GaGeRh2U (P4/nmm) / r²SCAN / unit-cell volume: 177.7 Å³ / number of atoms in the cell: 10
Cs2MoBr4Cl2 (C2/m) / r²SCAN+U+rVV10 / unit-cell volume (18 atoms): 578.5 Å³
smithite (AgAsS2) / r²SCAN+rVV10 / unit-cell volume (96 atoms): 2188 Å³
Cu2GeSe3TeZn (Cm) / r²SCAN / unit-cell volume (16 atoms): 369.0 Å³
Hf2O8SnZr (I-42m) / MACE-MPA-0 (machine-learned potential) / unit-cell volume (Z = 2): 278.1 Å³ / volume per atom: 11.59 Å³
O5Ta2 (Pmmn) / MACE-MPA-0 (machine-learned potential) (remark: doubtful) / unit-cell volume (Z = 2): 198.8 Å³
Fe3RuSn4 (R3) / PET-OMat-S (machine-learned potential) / unit-cell volume (hexagonal axes): 413.5 Å³ / number of atoms in the cell: 24
AgCuZn6 (Pmm2) / r²SCAN / unit-cell volume (Z = 1): 111.8 Å³